Simulation summary

Hf₄NiPd (#125) by PBE -> magnetic moment per formula unit 0.00 μB
CuZnPtO4 (Imma) by r2SCAN+U -> total magnetic moment per formula unit 0.00 μB
Cs₂RuF₂I₂Br₂ (#69) by r2SCAN0 (remark: another spin order may be lower) -> magnetic moment 2.00 μB per formula unit
NbWCo₄ (#216) by PBE -> net moment 0.84 μB/formula unit
Heusler Li₂CaSn by HSE06 -> net moment per formula unit 0.00 μB
Lu₃PdAg₂Al₃ (#189) by r²SCAN -> total magnetic moment per formula unit 0.00 μB
Bi2FePd3O8 (P-1) by r2SCAN+U -> total magnetic moment per formula unit 4.84 μB
Ba3CaF8 (Pm-3m) by r²SCAN -> total magnetic moment 0.00 μB per formula unit
Al₂TiSe₄ (#164) by r2SCAN+rVV10 (remark: the magnetic order is undecided) -> total magnetic moment 0.00 μB/formula unit
SrAl₂B₂O₇ (#63) by r²SCAN -> total spin moment per formula unit 0.00 μB
Pd₂₃AuSb₁₂Te₁₂ (#146) by r²SCAN -> total magnetic moment 0.00 μB/formula unit
MgIn₂Ru₃Co₆C₃ (#12) by r²SCAN (remark: another spin order may be lower) -> net magnetic moment 5.00 μB/formula unit
PtTeI (Pmmn) by r2SCAN+rVV10 -> magnetic moment 0.00 μB per formula unit
BaCuScSe₃ (#63) by r²SCAN -> magnetic moment 0.00 μB per formula unit
YTa₃V₂Fe₁₂ (#119) by r²SCAN -> total spin moment per formula unit 20.71 μB
CuOF (#12) by BEEF-vdW (remark: doubtful: the run may have ended in a false, metastable or unconverged electronic or spin state) -> total spin moment 0.00 μB/formula unit
TmAg₂In (#225) by r²SCAN (remark: 4f moments left out) -> magnetic moment per formula unit 0.00 μB
Zn₂ZrMo₄N₈ (#10) by r²SCAN -> total spin moment per formula unit 0.00 μB
Mn₂Ti₂CSi₂ (#139) by PBEsol (remark: another spin order may be lower) -> magnetic moment 1.86 μB/formula unit
CsAlTe₂ (#140) by r2SCAN+rVV10 -> total magnetic moment per formula unit 0.00 μB
V₂MnPd₆ (#12) by LDA (VWN) (remark: other calculations of this phase find no net moment) -> total magnetic moment per formula unit 3.48 μB
Na₃Cu(AsO₄)(CO₃) (#11) by r2SCAN+U -> total magnetic moment 0.00 μB/formula unit
cesium hexabromobismuthate(III) (#84) by r²SCAN -> total magnetic moment per formula unit 0.00 μB
MnZnSSe (#8) by PBE -> total magnetic moment 0.00 μB per formula unit
Ca₂PtGeP₄ (#10) by r²SCAN -> magnetic moment per formula unit 0.00 μB
B2 HfCo (#221) by PBEsol (remark: not the ground state; doubtful) -> net moment 0.40 μB/formula unit
VNbO4 (Pc) by PBEsol (remark: another spin order may be lower) -> net moment 2.00 μB/formula unit
Li₂MgNi₄O₈ (#12) by r²SCAN (remark: the magnetic order is undecided) -> magnetic moment 4.00 μB per formula unit
Ba₄Au₂Br (#166) by r2SCAN+rVV10 (remark: the magnetic order is undecided) -> magnetic moment per formula unit 0.76 μB
KNaLiNiO₂ (#119) by r²SCAN (remark: another spin order may be lower) -> total magnetic moment per formula unit 1.00 μB
BiGaTeO₆ (#150) by r²SCAN -> net magnetic moment 0.00 μB/formula unit
Na₂MnF₈ (#62) by r2SCAN+rVV10 (remark: the magnetic order is undecided) -> magnetic moment 1.00 μB per formula unit